Computed values

Task: estimate the HSE06 result for Zn3Fe2Al4O12 in C2/m.
Answer: largest magnitude of the magnetisation integrated over one Fe-centred atomic sphere 4.05 Bohr magnetons and largest magnitude of the magnetisation integrated over one O-centred atomic sphere 0.19 Bohr magnetons

Task: estimate the HSE06 result for Ba6Mn5O16 in Cmce.
Answer: largest magnitude of the magnetisation integrated over one Mn-centred atomic sphere 2.58 Bohr magnetons

Q: What does HSE06 give for AgNiBr₄ in P2/m, no. 10?
A: The largest magnitude of the magnetisation integrated over one Ni-centred atomic sphere is 1.65 Bohr magnetons, the largest magnitude of the magnetisation integrated over one Br-centred atomic sphere is 0.26 Bohr magnetons and the largest magnitude of the magnetisation integrated over one Ag-centred atomic sphere is 0.26 Bohr magnetons.

Q: What does HSE06 give for Tl₂Cu₂NiF₆ in C2/m, no. 12?
A: The largest magnitude of the magnetisation integrated over one Ni-centred atomic sphere is 1.75 Bohr magnetons.